compound & symmetry & system & experimental value & method & remark & result \\
\hline
Ca1 La1 Si2 Zn2 & P3̄m1 & - & - & r²SCAN & - & interband ε2 (0.5 eV) 7.3; interband ε2 (0.75 eV) 10; interband ε2 (1 eV) 12; interband ε2 (1.25 eV) 17; interband ε2 (1.5 eV) 16; interband ε2 (2 eV) 21 \\
amorphous Ge37Se63 & - & - & - & r2SCAN+rVV10 & a learned potential made the glass & electronic dielectric constant 7.21; static dielectric constant 11.6 \\
C₆H₁₆Al₂Cl₄N₂ & P1̄ & -0.5% uniaxial strain along [010] & - & HSE06+BSE & - & binding energy of the lowest direct exciton 1.705 eV; energy of the lowest bright exciton 5.823 eV; refractive index at 589 nm with excitons 1.695 \\
cubic TiC(100) on top of tetragonal AlInP₂(100) [zincblende (110)] & - & - & - & r2SCAN+rVV10 & - & shortest distance across 1.81 Å; interface dipole 0.132 eV \\
Ba1 Cd1 F7 Sc1 & Cmcm & - & - & r²SCAN & - & formation energy -3.74 eV per atom \\
C1 Ni1 Zr3 & Cmcm & - & - & r²SCAN & - & width of hyperbolic range 0.00 eV; mean interband ε2 from 800 to 2500 nm 38 \\
HgAlAsSe & R3m & - & - & SevenNet-0+D3(BJ) (machine-learned potential) & - & lowest optical phonon at the zone centre (negative if imaginary) 44.64 cm⁻¹ \\
paramelaconite (Cu₄O₃) & - & (100) slab & - & r²SCAN & - & surface energy 0.98 J/m² \\
Gd1 Rb1 Se3 Zn1 & Cmcm & - & - & r2SCAN+rVV10 & - & mean Bader charge (Rb) 0.82 e; mean Bader charge (Gd) 1.86 e; mean Bader charge (Zn) 0.72 e; mean Bader charge (Se) -1.13 e \\
Ti5InGaC3 & R3m & - & - & PBEsol & - & magnetic moment 0.00 μB per atom \\
YBCO-124 (Ba2YCu4O8) & - & - & bulk modulus 120 GPa (adiabatic) & HSE06 & - & bulk modulus 112 GPa \\
B1 H4 Rb1 & P4₂/nmc & (110) slab & - & r²SCAN & - & surface ionization energy 6.93 eV \\